Calculated properties

Compound; Space group; Method; Magnetic moment [μB per formula unit]
YbGaSiH; P3m1; r2SCAN meta-GGA; 0.00
Ag2HgMnCl6; R3; r2SCAN+U+rVV10; 0.00
Si3BN5; P-6; r2SCAN meta-GGA; 0.00
BaS2O3; P-1; r2SCAN+rVV10; 0.00